Simulation summary

[r2SCAN] (10-10) 2H delafossite YCuO2 surface: E_ads (NH3, metal/metalloid ion site) = -0.82 eV